Simulation summary

LDA predicts that W35C37 in Cm has a volume of 10.1 Å³/atom.